## ordered In0.5Ga0.5N (space group I-42d)
r2SCAN+rVV10 results
shear modulus: 78 GPa
Young modulus: 203 GPa

## C1 In2 Zr6 (space group P4/mmm)
r2SCAN meta-GGA results
remark: metallic, and in good metals electrons carry most of the heat
Pugh's ductility index (B/G): 1.79
longitudinal elastic wave velocity (vl): 5.26 km s⁻¹
transverse wave speed cT: 2.98 km s⁻¹
vm: 3.31 km s⁻¹
characteristic Debye temperature Θ: 359 K
minimum lattice thermal conductivity: 0.83 W/(m K)

## hexagonal NiSb(0001) on top of cubic RuGe(100)
r2SCAN+rVV10 results
shortest interfacial contact distance: 2.27 Å
interface dipole potential step ΔV: -0.14 eV

## cubic double perovskite Ba2ZnWO6, (110)-oriented surface
r2SCAN meta-GGA results
surface energy σ: 1.0 J/m^2

## Cu1 Ni1 O2 (space group C2/m), (11-2)-oriented surface, O termination above CuNi
r2SCAN+U results
surface energy σ: 1.2 J/m^2

## Mg1 N4 Sc2 Si1 (space group I-42m)
DFT (PBEsol) results
remark: without LO-TO splitting
highest Γ-point phonon frequency: 759 cm^-1

## a-Pd80Si20 (at.%)
r2SCAN meta-GGA results
remark: a learned potential made the glass
Kubo-Greenwood dc resistivity at T = 300 K: 94.9 micro-ohm cm

## Mg1 O1, under uniaxial strain of +2% in the [001] direction
r2SCAN meta-GGA results
elastic strain energy: 2.646 meV atom⁻¹
σ_uniaxial (tensile > 0): 4.902 GPa

## Al16 Pt3 Sc4 (space group P4/mmm)
r2SCAN meta-GGA results
elastic constant C11: 183 GPa
elastic constant C12: 86.2 GPa
elastic constant C13: 58.6 GPa
elastic constant C33: 209 GPa
elastic constant C44: 44.4 GPa
elastic constant C66: 92.5 GPa

## tetragonal SnF4(001)/cubic HgF2(100) junction
r2SCAN+rVV10 with HSE06 band edges results
barrier height for holes going from SnF4 to HgF2: -2.76 eV
barrier height for electrons going from HgF2 to SnF4: 0.302 eV

## RhNbO4 (space group I41md)
r2SCAN meta-GGA results
electron Fröhlich coupling constant: 2.76
Eb (electron polaron): 149 meV
e⁻ polaron eff. mass: 5.7 mₑ
valence-band Fröhlich constant: 1.80
polaron binding energy Ep (holes): 96 meV
polaron-renormalized hole effective mass: 2.0 mₑ

## Cu3BSe4 (space group I-42m)
r2SCAN meta-GGA results
shortest B–Se distance: 2.07 Å
shortest Cu–Se distance: 2.37 Å